HgLi2Se4Sn in I-42m, #121
functional: r²SCAN+rVV10
unit-cell volume: 411.5 Å³
number of formula units Z: 2

δ′-NNb in P63/mmc, #194
functional: PBEsol
cell volume V (Z = 2): 41.70 Å³

BiInO3 in Pna21
functional: r2SCAN
conventional cell volume (20 atoms): 283.0 Å³
volume per atom: 14.15 Å³

Fe5Ni in P4/mmm, #123
functional: r2SCAN
unit-cell volume (6 atoms): 70.50 Å³
volume per atom: 11.75 Å³

Sr2HfTiO6 in Fm-3m
functional: PET-MAD-S 1.6 (machine-learned potential)
unit-cell volume: 515.6 Å³
number of formula units Z: 4

Ba3O9Sc4 in R-3m, #166
functional: r2SCAN
unit cell volume (hexagonal axes): 695.6 Å³
number of atoms in the cell: 48

AuSbSn in F-43m, #216
functional: PET-OMAD-S (machine-learned potential)
unit-cell volume: 305.4 Å³
number of atoms in the cell: 12
volume per atom: 25.45 Å³

Ni5S2Si in I4/mmm, #139
functional: r²SCAN+rVV10
unit cell volume (Z = 2): 208.5 Å³

CuAu-type In0.5Ga0.5P
functional: GFN1-xTB (tight binding)
unit cell volume: 96.25 Å³
number of atoms in the cell: 4

CsSc(SeO4)2 in P-3
functional: r²SCAN+rVV10
conventional cell volume: 203.6 Å³
number of formula units Z: 1

ordered Nb0.5Ta0.5C in R-3m, #166
functional: SevenNet-l3i5 (machine-learned potential)
volume of the unit cell (hexagonal axes, 12 atoms): 136.2 Å³

cubic elpasolite Cs2F6KMn
functional: HSE06
volume of the conventional unit cell (40 atoms): 758.8 Å³
volume per atom: 18.97 Å³

Be5Te4S in P21
functional: r²SCAN+rVV10
cell volume V (20 atoms): 411.6 Å³

CdCu in Pm-3m, #221
functional: PBEsol
unit-cell volume: 30.59 Å³
number of formula units Z: 1

FeNaS2 in I4/mcm, #140
functional: r2SCAN
cell volume (16 atoms): 311.7 Å³

Fe2Si in Fmmm, #69
functional: PBEsol
unit cell volume: 124.6 Å³
number of atoms in the cell: 12